Task: estimate the r²SCAN+rVV10 with HSE06 band edges result for Al on Mg's site in Mg2TeS (space group P3m1) (site 1b at 1/3 2/3 0.44, in the growth that favours it most).
Answer: formation energy with Fermi level at valence band top (charge +1) -1.54 eV, formation energy with Fermi level at valence band top (charge 0) 0.78 eV and formation energy with Fermi level at valence band top (charge -1) 3.70 eV

Task: estimate the r²SCAN with HSE06 band edges result for a Mg atom occupying a Cu lattice site in Cu$_2$HfSe$_3$ (space group C2/m) (Wyckoff position 4i (0.04, 0, 0.16), at the chemical potential limit that most favours the defect).
Answer: formation energy with Fermi level at valence band top (charge +1) 0.47 eV and formation energy with Fermi level at valence band top (charge 0) 1.68 eV

Q: What does r²SCAN with HSE06 band edges give for a P atom occupying an O lattice site in monoclinic gallium sesquioxide (Wyckoff position 4i (0.5, 0, 0.76), at the chemical potential limit that most favours the defect) (remark: further charges may be stable)?
A: The formation energy with Fermi level at valence band top (charge 0) is 3.80 eV and the formation energy with Fermi level at valence band top (charge -1) is 7.71 eV.

Q: What does r²SCAN with HSE06 band edges give for a Mg atom occupying a Cu lattice site in stannite-type CZGeS (in the growth regime where the defect forms most readily) (remark: further charges may be stable)?
A: The formation energy with Fermi level at valence band top (charge +1) is 0.06 eV.

Task: estimate the r²SCAN with HSE06 band edges result for the N self-interstitial in Mg$_3$MoN$_4$ (space group Pmn2$_1$) (Δμ from equilibrium with the host's decomposition products) (remark: further charges may be stable).
Answer: formation energy with Fermi level at valence band top (charge +2) 1.61 eV, formation energy with Fermi level at valence band top (charge +1) 2.25 eV, formation energy with Fermi level at valence band top (charge 0) 3.70 eV, formation energy with Fermi level at valence band top (charge -1) 6.62 eV and formation energy with Fermi level at valence band top (charge -2) 11.32 eV

Q: What does r²SCAN with HSE06 band edges give for a Zr atom occupying a Ge lattice site in zinc-blende Ge$_{0.5}$Si$_{0.5}$ (in the growth regime where the defect forms most readily)?
A: The formation energy with Fermi level at valence band top (charge +2) is 4.50 eV, the formation energy with Fermi level at valence band top (charge 0) is 4.00 eV, the formation energy with Fermi level at valence band top (charge -1) is 5.49 eV, the formation energy with Fermi level at valence band top (charge -2) is 6.69 eV and the formation energy with Fermi level at valence band top (charge -3) is 8.08 eV.

Task: estimate the r²SCAN+rVV10 with HSE06 band edges result for an Ag antisite on the In site in AgIn$_5$Se$_8$ (space group P$\bar{4}$2m) (1b site (0.5, 0.5, 0.5), under growth conditions most favorable to the defect) (remark: further charges may be stable).
Answer: formation energy with Fermi level at valence band top (charge -2) 1.90 eV

Task: estimate the r²SCAN+rVV10 with HSE06 band edges result for a Cl atom occupying a S lattice site in orpiment (arsenious sulfide) (Wyckoff 4e, fractional coordinates (0.06, 0.71, 0.12), defect formation energy minimized over allowed chemical potentials).
Answer: formation energy with Fermi level at valence band top (charge +1) -0.39 eV, formation energy with Fermi level at valence band top (charge 0) 1.05 eV and formation energy with Fermi level at valence band top (charge -1) 3.21 eV

Q: What does r²SCAN with HSE06 band edges give for the O self-interstitial in Rb$_2$WO$_4$ (dirubidium tungstate) (space group C2/m) (in the growth regime where the defect forms most readily)?
A: The formation energy with Fermi level at valence band top (charge +3) is 1.43 eV, the formation energy with Fermi level at valence band top (charge +2) is 1.84 eV, the formation energy with Fermi level at valence band top (charge +1) is 1.26 eV, the formation energy with Fermi level at valence band top (charge 0) is 1.92 eV, the formation energy with Fermi level at valence band top (charge -1) is 5.24 eV and the formation energy with Fermi level at valence band top (charge -2) is 10.13 eV.

Task: estimate the r²SCAN+rVV10 with HSE06 band edges result for a C atom occupying an As lattice site in K$_3$BAs$_2$ (space group C2/c) (in the growth regime where the defect forms most readily) (remark: further charges may be stable).
Answer: formation energy with Fermi level at valence band top (charge 0) 2.24 eV and formation energy with Fermi level at valence band top (charge -1) 3.59 eV

Q: What does r²SCAN with HSE06 band edges give for a Pr vacancy in NaPr(SeO$_4$)$_2$ (space group P$\bar{1}$) (Δμ from equilibrium with the host's decomposition products)?
A: The formation energy with Fermi level at valence band top (charge +3) is 3.72 eV, the formation energy with Fermi level at valence band top (charge 0) is 5.38 eV, the formation energy with Fermi level at valence band top (charge -1) is 7.00 eV, the formation energy with Fermi level at valence band top (charge -2) is 8.54 eV and the formation energy with Fermi level at valence band top (charge -3) is 11.44 eV.

Task: estimate the r²SCAN+rVV10 with HSE06 band edges result for a Ga vacancy in Cu$_3$Ga$_3$Te$_4$Se$_2$ (space group C2) (4c site at fractional coordinates (0.21, 0.99, 0.47), growth optimized for forming this defect) (remark: further charges may be stable).
Answer: formation energy with Fermi level at valence band top (charge -2) 2.53 eV and formation energy with Fermi level at valence band top (charge -3) 3.04 eV

Task: estimate the r²SCAN with HSE06 band edges result for an O vacancy in BaZr(BO$_3$)$_2$ (barium zirconium borate) (space group R$\bar{3}$) (in the growth regime where the defect forms most readily) (remark: further charges may be stable).
Answer: formation energy with Fermi level at valence band top (charge +2) -4.63 eV, formation energy with Fermi level at valence band top (charge +1) -1.27 eV, formation energy with Fermi level at valence band top (charge 0) 2.02 eV, formation energy with Fermi level at valence band top (charge -1) 7.22 eV and formation energy with Fermi level at valence band top (charge -2) 12.95 eV

Task: estimate the r²SCAN with HSE06 band edges result for a Ga vacancy in defect chalcopyrite zinc gallium sulfide (2b site (0, 0, 0.5), under growth conditions most favorable to the defect) (remark: further charges may be stable).
Answer: formation energy with Fermi level at valence band top (charge -3) 8.54 eV

Q: What does r²SCAN with HSE06 band edges give for a Zr atom occupying an Y lattice site in X2-yttrium oxyorthosilicate (8f position, fractional coordinates 0.14, 0.12, 0.84, synthesis conditions most favouring the defect)?
A: The formation energy with Fermi level at valence band top (charge +1) is -4.01 eV, the formation energy with Fermi level at valence band top (charge 0) is 1.40 eV and the formation energy with Fermi level at valence band top (charge -1) is 7.49 eV.

Task: estimate the r²SCAN+rVV10 with HSE06 band edges result for a Ti atom occupying an Al lattice site in AlSb (aluminium antimonide) (space group F$\bar{4}$3m) (in the growth regime where the defect forms most readily).
Answer: formation energy with Fermi level at valence band top (charge +1) 1.24 eV, formation energy with Fermi level at valence band top (charge 0) 1.69 eV and formation energy with Fermi level at valence band top (charge -1) 2.73 eV

Q: What does r²SCAN with HSE06 band edges give for an O atom occupying a N lattice site in SrSiN$_2$ (space group P2$_1$/c) (Wyckoff 4e, fractional coordinates (0.29, 0.09, 0.92), defect formation energy minimized over allowed chemical potentials)?
A: The formation energy with Fermi level at valence band top (charge +1) is -1.57 eV, the formation energy with Fermi level at valence band top (charge 0) is 1.62 eV and the formation energy with Fermi level at valence band top (charge -1) is 4.62 eV.

Q: What does r²SCAN with HSE06 band edges give for O vacancy in PKU-5 (Al4B6O15) (site 9b at 0.07 0.68 0.26, in the growth that favours it most) (remark: further charges may be stable)?
A: The formation energy with Fermi level at valence band top (charge +2) is -4.18 eV, the formation energy with Fermi level at valence band top (charge +1) is -0.85 eV, the formation energy with Fermi level at valence band top (charge 0) is 2.56 eV, the formation energy with Fermi level at valence band top (charge -1) is 9.57 eV and the formation energy with Fermi level at valence band top (charge -2) is 16.52 eV.

Q: What does r²SCAN with HSE06 band edges give for a Cl atom occupying an O lattice site in SbP$_5$O$_{14}$ (space group Pnma) (Wyckoff position 8d at (0.01, 0.63, 0.16), chemical potential limit that minimizes the defect formation energy)?
A: The formation energy with Fermi level at valence band top (charge +1) is -1.82 eV, the formation energy with Fermi level at valence band top (charge 0) is 2.07 eV and the formation energy with Fermi level at valence band top (charge -1) is 4.69 eV.

Task: estimate the r²SCAN+rVV10 with HSE06 band edges result for an O vacancy in AsPO$_4$ (space group P2$_1$/m) (defect at 4f (0.2, 0.56, 0.23), synthesis conditions under which it forms most readily) (remark: further charges may be stable; By its imaginary polar vibration the perfect crystal would distort at 0 K, and these numbers are for the undistorted form).
Answer: formation energy with Fermi level at valence band top (charge +2) -4.66 eV and formation energy with Fermi level at valence band top (charge +1) -0.67 eV

Q: What does r²SCAN+rVV10 with HSE06 band edges give for H in an interstitial position in Sr$_3$Si$_2$As$_4$ (space group C2/c) (in the growth regime where the defect forms most readily)?
A: The formation energy with Fermi level at valence band top (charge +1) is 0.55 eV and the formation energy with Fermi level at valence band top (charge -1) is 2.48 eV.

Task: estimate the r²SCAN+rVV10 with HSE06 band edges result for Sb on Ge's site in SnGeS3 (space group P21/c) (in the growth that favours it most).
Answer: formation energy with Fermi level at valence band top (charge +1) 0.67 eV and formation energy with Fermi level at valence band top (charge -1) 2.05 eV

Q: What does r²SCAN with HSE06 band edges give for a F atom occupying a Se lattice site in Ag$_2$ZnSiSe$_4$ (space group I$\bar{4}$) (in the growth regime where the defect forms most readily)?
A: The formation energy with Fermi level at valence band top (charge +1) is 0.32 eV and the formation energy with Fermi level at valence band top (charge -1) is 3.84 eV.

Q: What does r²SCAN with HSE06 band edges give for a Co atom occupying a Sb lattice site in Ag$_2$BiSbSe$_4$ (space group Imma) (in the growth regime where the defect forms most readily) (remark: further charges may be stable)?
A: The formation energy with Fermi level at valence band top (charge -1) is 0.76 eV, the formation energy with Fermi level at valence band top (charge -2) is 1.56 eV, the formation energy with Fermi level at valence band top (charge -3) is 2.47 eV and the formation energy with Fermi level at valence band top (charge -4) is 3.35 eV.